Crystal	Symmetry	Functional	Remark	Result
Sc3Ga2N5	I-4m2, no. 119	PBEsol	-	unit-cell volume 261.0 Å³; number of formula units Z 2
NaBiZr2O6	Amm2	PBE	-	unit-cell volume (Z = 2) 293.3 Å³
rock-salt YN	Fm-3m, no. 225	PBEsol	-	unit-cell volume 114.0 Å³; number of atoms in the cell 8
CsTaWO6	P4_122, no. 91	r²SCAN	-	unit-cell volume (Z = 4) 560.9 Å³
Na3Bi(AsO4)(BO3)	P21/m	r²SCAN	-	unit-cell volume 360.6 Å³; number of formula units Z 2
Na3ScZrSe5	Cm, no. 8	vdW-DF3-opt2	-	unit-cell volume (Z = 2) 460.4 Å³; volume per atom 23.02 Å³
KTlCl2	P-3m1, no. 164	SevenNet-l3i5 (machine-learned potential)	-	unit-cell volume 136.1 Å³; number of atoms in the cell 4
CsCl-type YIn	-	PET-OMAD-S (machine-learned potential)	-	unit-cell volume 50.86 Å³; number of formula units Z 1; volume per atom 25.43 Å³
YbU(PO4)2	C2, no. 5	r²SCAN+U	-	unit-cell volume 302.2 Å³; number of atoms in the cell 24
NaLiTa2O6	R3, no. 146	MACE-MPA-0 (machine-learned potential)	-	unit-cell volume (hexagonal axes, 30 atoms) 375.6 Å³; volume per atom 12.52 Å³
ScTeS	C2/m, no. 12	r²SCAN	-	unit-cell volume (12 atoms) 330.0 Å³
Mn3Pt	Pm-3n, no. 223	PET-OMat-S (machine-learned potential)	not the ground state	unit-cell volume (8 atoms) 108.9 Å³; volume per atom 13.61 Å³
Rb2Hf(BO3)2	R-3m, no. 166	r²SCAN	-	unit-cell volume (hexagonal axes, 33 atoms) 454.1 Å³
wurtzite InN	P63mc	PBEsol	-	unit-cell volume (4 atoms) 62.00 Å³
HfZrSe4	R-3m, no. 166	PBEsol	-	unit-cell volume (hexagonal axes) 379.0 Å³; number of atoms in the cell 18
InAlO3	R3c, no. 161	SevenNet-l3i5 (machine-learned potential)	-	unit-cell volume (hexagonal axes) 316.8 Å³; number of formula units Z 6